IrNiW₆ (Pm3̄) by rev-vdW-DF2 => volume of the unit cell 120.6 Å³, number of formula units Z 1